[PET-MAD-S 1.6 (machine-learned potential)] CsF3 [R-3m]: frequency of the lowest Γ-point optical mode (negative values denote imaginary frequencies) = 100.2 cm^-1